Calculated properties

Zn3(AsO4)2 (zinc arsenate) (P21/c, No. 14)
functional: r2SCAN
total spin moment: 0.00 μB per formula unit

Pd3Bi2S2 (C2/m, No. 12)
functional: r²SCAN+rVV10
magnetic moment: 0.00 μB/formula unit

Sc6NiRh2 (Fmmm, No. 69)
functional: r2SCAN
total spin moment: 3.4 μB per formula unit

Ti5VC3 (C2/m, No. 12)
functional: r2SCAN
total spin moment: 0.00 μB/formula unit

FeSn2 (iron distannide) (P6222, No. 180)
functional: r2SCAN
total magnetic moment: 2.24 μB per formula unit

ZnMnTeO6 (P-31c, No. 163)
functional: r²SCAN+U
magnetic moment: 0.00 μB per formula unit

NaCrSe2 (C2/m, No. 12)
functional: HSE03
remark: not the ground state
net magnetisation per formula unit: 0.00 μ_B

La3BiO7 (Cmcm, No. 63)
functional: HSE06
total magnetic moment per formula unit: 0.00 μB

TlFeO2 (R3)
functional: r2SCAN
net magnetic moment: 0.00 μB/formula unit

PbSi7 (P-43m, No. 215)
functional: r²SCAN+rVV10
magnetic moment per formula unit: 0.00 μB

OsTeS (P213, No. 198)
functional: r²SCAN+rVV10
magnetic moment per formula unit: 0.00 μB

MgCoO2 (Pmn21, No. 31)
functional: PBEsol
remark: another spin order may be lower
total spin moment per formula unit: 3.0 μB

RbTlI6 (Pmn21, No. 31)
functional: r²SCANh
magnetic moment per formula unit: 0.00 μB

Cs2MoI6 (Amm2, No. 38)
functional: r²SCAN+rVV10
magnetic moment: 0.00 μB/formula unit

LiBiS2 (Fd-3m)
functional: r2SCAN
magnetic moment: 0.00 μB per formula unit

triclinic nickel metavanadate
functional: r²SCAN+U
remark: the magnetic order is undecided
magnetic moment: 2.00 μB/formula unit